Simulation summary

Q: What does r2SCAN give for HfO (#189)?
A: The magnetic moment is 0.0 μB/atom.

Q: What does HSE06 give for Co3Ni3Pt2 (#47) (1 + 1 superlattice)?
A: The magnetic moment is 1.2 μB/atom.

Q: What does PBEsol give for Co4PdCu (P-6) (on the lattice of Co4NiCu)?
A: The magnetic moment is 1.1 μB/atom.

Task: estimate the PBEsol result for FePtPdNi (#25) (-3.6% biaxial strain in the (100) plane, other dimensions held).
Answer: magnetic moment 1.1 μB/atom

Q: What does r2SCAN+U give for Sr2MnSnO6 (#123)?
A: The magnetic moment is 0.0 μB/atom.

Task: estimate the LDA (VWN) result for MnCr6Ga6 (#71).
Answer: magnetic moment 0.3 μB/atom

Q: What does HSE12s give for MnZn12 (#204)?
A: The magnetic moment is 0.3 μB/atom.

Task: estimate the r2SCAN+rVV10 result for La2V5Sb3 (#38) (remark: the magnetic order is undecided).
Answer: magnetic moment 0.1 μB/atom

Q: What does r2SCAN give for K2BaNpF8 (I-4m2)?
A: The magnetic moment is 0.2 μB/atom.

Q: What does r2SCAN+rVV10 give for Ti5Sn2N3 (R-3m)?
A: The magnetic moment is 0.0 μB/atom.

Q: What does r2SCAN give for Zn2TiMoN4 (I4/mmm) (remark: the magnetic order is undecided)?
A: The magnetic moment is 0.1 μB/atom.

Task: estimate the PBEsol result for Ir2CoPt (P4mm) (spins up-down-up-down).
Answer: magnetic moment 0.0 μB/atom

Q: What does r2SCAN give for Ca2NiCoN2 (#136)?
A: The magnetic moment is 0.2 μB/atom.

Q: What does r2SCAN give for Fe2Pt (#12)?
A: The magnetic moment is 2.1 μB/atom.

Task: estimate the HSE06 result for Li4MgSb2 (#166).
Answer: magnetic moment 0.0 μB/atom

Q: What does r2SCAN give for RuRh (P-3m1)?
A: The magnetic moment is 0.0 μB/atom.

Task: estimate the r2SCAN+rVV10 result for MnC4N4H20Te2 (#2).
Answer: magnetic moment 0.0 μB/atom

Task: estimate the r2SCAN result for Mg5B2 (#140).
Answer: magnetic moment 0.0 μB/atom

Q: What does HISS give for MnPt8 (#139)?
A: The magnetic moment is 0.9 μB/atom.

Q: What does r2SCAN give for ZrFe3 (#194)?
A: The magnetic moment is 1.5 μB/atom.

Q: What does r2SCAN give for CaNi2Pd (#166)?
A: The magnetic moment is 0.2 μB/atom.

Task: estimate the r2SCAN result for Ni11Ir (#164).
Answer: magnetic moment 0.8 μB/atom

Q: What does r2SCAN give for Pu2RuPb (#123)?
A: The magnetic moment is 0.0 μB/atom.

Task: estimate the r2SCAN result for CsCl-type LuPd (#221).
Answer: magnetic moment 0.0 μB/atom